intermetallic LaY2Al9 in #166; r²SCAN; clean-limit London penetration depth (r2SCAN, with any spin-orbit correction) 65 nm; clean-limit coherence length (r2SCAN, with any SOC correction) 4506 nm; product λ⟨ω²⟩ of EPC constant and mean square phonon frequency in r2SCAN, with any SOC correction 203 meV²; ω_log (r2SCAN, with any SOC correction) 18.2 meV
intermetallic Sr2Mg2Zn15 in #166; r²SCAN; clean-limit London penetration depth (r2SCAN, with any spin-orbit correction) 50 nm; clean-limit coherence length (r2SCAN, with any SOC correction) 783 nm; product λ⟨ω²⟩ of EPC constant and mean square phonon frequency in r2SCAN, with any SOC correction 116 meV²; ω_log (r2SCAN, with any SOC correction) 13.2 meV